Simulation summary

tetragonal MgCdGe2P4 [I-4], positive charge carriers (holes); HSE06 + spin-orbit coupling; thermoelectric power at 900 K and a carrier density of 1e+18 cm⁻³: 694 uV/K; thermoelectric power at 900 K and a carrier density of 1e+19 cm⁻³: 496 uV/K; thermoelectric power at 900 K and a carrier density of 1e+20 cm⁻³: 306 uV/K; thermoelectric power at 900 K and a carrier density of 1e+21 cm⁻³: 144 uV/K
rhombohedral Bi2Sb2S3 [R-3m], mobile electrons; HSE06 + spin-orbit coupling; thermoelectric power at 900 K and a carrier density of 1e+18 cm⁻³: -40 uV/K; thermoelectric power at 900 K and a carrier density of 1e+19 cm⁻³: -73 uV/K; thermoelectric power at 900 K and a carrier density of 1e+20 cm⁻³: -195 uV/K; thermoelectric power at 900 K and a carrier density of 1e+21 cm⁻³: -93 uV/K
ilmenite-type MgSnO3 [R-3], mobile electrons; HSE06 + spin-orbit coupling; thermoelectric power at 900 K and a carrier density of 1e+18 cm⁻³: -490 uV/K; thermoelectric power at 900 K and a carrier density of 1e+19 cm⁻³: -295 uV/K; thermoelectric power at 900 K and a carrier density of 1e+20 cm⁻³: -123 uV/K
Ruddlesden–Popper Cs2SnI2Cl2, positive charge carriers (holes); r2SCAN + spin-orbit coupling; thermoelectric power at 900 K and a carrier density of 1e+18 cm⁻³: 526 uV/K; thermoelectric power at 900 K and a carrier density of 1e+19 cm⁻³: 328 uV/K; thermoelectric power at 900 K and a carrier density of 1e+20 cm⁻³: 136 uV/K